First-principles data

Q: What does r2SCAN+SOC give for VInSr2O6 [Fm-3m]?
A: The r2SCAN gap with the coupling is 1.96 eV.

Task: estimate the GW (G0W0@r2SCAN) result for BeZn3S4 [R3m].
Answer: calculated band gap 4.18 eV